Simulation summary

Fe3P (triiron phosphide) (No. 82) by DFT-r2SCAN → smallest supercell area lattice-matched to diamond(001) within 2% 82 Å², in-plane strain ε at the optimal simple epitaxial match with diamond(001) 18.7 %